DFT results

HSE06 hybrid DFT gives orthorhombic MgHg2ZnTe4 (space group Pmm2, orthorhombic) a highest Gamma-point phonon wavenumber of the calculated cell of 247.7 cm⁻¹. HSE06+D3(BJ) predicts that orthorhombic iodine monofluoride (space group Cmcm, orthorhombic) has a highest Gamma-point phonon wavenumber of the calculated cell of 498.7 cm⁻¹. r2SCAN+D3(BJ) gives Se2I2BrCl (space group P1) a highest Gamma-point phonon wavenumber of the calculated cell of 350.5 cm⁻¹ and a SeICl–SeIBr mixing energy (P1 endmembers as reference) of -0.548 meV atom⁻¹. HSE06 hybrid DFT predicts that monoclinic Cd2HgZnS3Se (space group Pm, monoclinic) has a highest Gamma-point phonon wavenumber of the calculated cell of 298.7 cm⁻¹ and a Cd3ZnS3Se–Hg3ZnS3Se mixing energy (Pm endmembers as reference) of 1.645 meV atom⁻¹. DFT (PBEsol) predicts that monoclinic CaFeOS (space group P21, monoclinic) (-2.4% isotropic strain within the (100) plane) has a highest Gamma-point phonon wavenumber of the calculated cell of 603.1 cm⁻¹, a highest spin magnetic moment among all atomic sites of 2.720 μ_B, a strain energy of 8.419 meV atom⁻¹ and a mean in-plane normal stress in the tension-positive convention of -3.446 GPa. DFT (PBEsol) gives monoclinic Cd3SSe2 (space group Cm, monoclinic) a highest Gamma-point phonon wavenumber of the calculated cell of 268.8 cm⁻¹. HSE06 hybrid DFT gives cubic CaPb3F8 (space group Pm-3m, cubic) a highest Gamma-point phonon wavenumber of the calculated cell of 349.1 cm⁻¹ and a CaF2–PbF2 mixing energy (Fm-3m endmembers as reference) of 14.39 meV atom⁻¹. r2SCAN meta-GGA predicts that orthorhombic cesium tin trichloride (space group Pnma, orthorhombic) has a highest Gamma-point phonon wavenumber of the calculated cell of 279.4 cm⁻¹.